DFT results

According to r2SCAN meta-GGA, In₂Al₄O₉ (indium aluminum oxide) [P3̄c1] has a magnetic moment per atom of 0.00 μ_B/atom.